## calcium scandium germanide CaScGe₂ [Amm2], lattice parameters set to YScGe₂ values
PBEsol results
density of states within about 0.2 eV of the Fermi energy: 0.608 states/eV per atom
avg. Fermi velocity v_F: 3.597 10⁵ m/s
Drude ħω_p (rms average over x, y and z): 3.437 eV
direction-averaged ρλ: 16.89 10⁻¹⁶ Ω m²

## lanthanum iridium silicide LaIr₂Si₄ [Pnma]
r2SCAN results
mean Bader atomic volume of lanthanum: 18.5 Å3
mean Bader atomic volume of iridium: 22.1 Å3
mean Bader atomic volume of silicon: 13.3 Å3

## Ba2BiInS5 [Cmc21]
r²SCAN+D4+SOC results
remark: doubtful: it includes the strain energy of another functional's geometry
enthalpy of formation: -1.53 eV atom⁻¹

## sodium thioarsenite [P2₁3], Se_As
r²SCAN with HSE06 band edges results
remark: further charges may be stable
unpaired electron count at charge +1: 0.00
unpaired electron count at charge 0: 1
unpaired electron count at charge -1: 0.00

## rubidium uranium tantalum oxide Rb₂U₃TaO₁₂ [C2/m]
r²SCAN+U results
mean atomic volume: 18.4 Å³/atom

## intermetallic Zr₂Pd₃Au₃ [R32]
r2SCAN results
zirconium 4d occupation number per atom: 3.0
occupied Zr 4d band center relative to the Fermi level: -2.62 eV
palladium 4d occupation number per atom: 9.3
occupied Pd 4d band center relative to the Fermi level: -2.82 eV
gold 5d occupation number per atom: 9.6
occupied Au 5d band center relative to the Fermi level: -4.87 eV

## Cd₃Te₂S [P31m]
G0W0 from r²SCAN (with r²SCAN's spin-orbit coupling added) results
theoretical G0W0+SOC direct band gap: 1.18 eV
theoretical G0W0+SOC direct–fundamental gap difference: 0.00 eV

## Mg3FeO4 [C2/m]
r²SCAN+U results
mean atoms-in-molecules (AIM) charge on Mg: 1.75 e
mean atoms-in-molecules (AIM) charge on Fe: 1.39 e
mean atoms-in-molecules (AIM) charge on O: -1.66 e

## intermetallic WIr₂Pt₄ [C2/m]
r2SCAN results
elastic constant C44: 160 GPa
elastic constant C55: 107 GPa
elastic constant C66: 175 GPa
elastic constant C15: -14.0 GPa
elastic constant C25: 3.5 GPa
elastic constant C35: 20.7 GPa

## potassium lithium rhenium oxide K₂LiReO₄ [I4̄]
r2SCAN results
distance to the convex hull: 71 meV/atom
energy of cohesion: 4.65 eV atom⁻¹
mass density: 4.47 g/cc
formation energy with SOC: -1.868 eV atom⁻¹

## iron rhodium germanide FeRh₄Ge₂ [R3̄m]
r2SCAN results
plasma frequency: 3.93 eV
root mean square (RMS) electron velocity on the Fermi surface: 5.31 ×10⁵ m/s
interconnect figure of merit ρλ: 21.4 ×10⁻¹⁶ Ω m²
minimum plasma energy ħω_p: 3.66 eV
largest intraband plasma frequency: 4.06 eV
resistivity–mean free path product along the best axis: 20.1 ×10⁻¹⁶ Ω m²

## magnesium gallium germanide Mg₂Ga₄Ge [I4/mmm]
r2SCAN results
mean atomic volume: 18.8 Å³/atom

## strontium iridium copper silicide SrIrCuSi₂ [I4̄m2]
r2SCAN results
remark: metallic, and in good metals electrons carry most of the heat
K/μ: 1.79
longitudinal sound velocity: 4.74 km/s
transverse sound velocity: 2.69 km/s
average elastic wave velocity v_m: 2.99 km/s
characteristic Debye temperature Θ: 341 K
κ_ph,min: 0.83 W/(m·K)

## Ca2PdGa10 [I4/mmm]
r2SCAN results
unscreened intraband plasma energy: 5.24 eV
lowest bare plasma energy over all polarisations: 3.29 eV
first (lowest) plasmon energy: 13.80 eV
solar absorptivity of the opaque material: 36 %
visible light transmittance of a 10 nm film: 15 %
hyperbolic window width: 0.00 eV

## L12 LaSn3 [Pm-3m], (110) surface
r2SCAN results
γ_surf: 0.65 J m-2

## lithium strontium copper oxide LiSr₂CuO₄ [P4/mmm], neutral Vac_Cu, 32-atom simulation cell
r2SCAN results
average outward displacement of the defect's nearest neighbors: 0.220 Å
largest atomic shift in the host crystal: 0.220 Å